{"compound": "MoSe8W3", "space_group": "Cmcm", "method": "PBE+D3(BJ)", "cell volume (48 atoms) [Å³]": 952.3}
{"compound": "MgSr2Te3", "space_group": "P-3m1", "method": "hybrid DFT (HSE06)", "unit cell volume [Å³]": 200.3, "number of formula units Z": 1, "volume per atom [Å³]": 33.39}
{"compound": "A-type O3Y2", "method": "PBE+D3(BJ)-ATM", "cell volume V (5 atoms) [Å³]": 67.55}
{"compound": "CaFO", "space_group": "C2/m", "method": "DFT-PBEsol", "unit cell volume [Å³]": 154.6, "number of formula units Z": 4, "volume per atom [Å³]": 12.88}